Computed values

DFT-PBEsol gives tetragonal silver tantalum antimonide (AgTa$_2$Sb$_3$) [P$\bar{4}$m2] a cell volume V (6 atoms) of 122.1 Å³ and a volume per atom of 20.34 Å³. DFT-r2SCAN predicts that tetragonal Ge1 La1 Mg1 Si1 [I4$_1$/amd] has a cell volume V of 706.6 Å³ and a number of atoms in the cell of 32.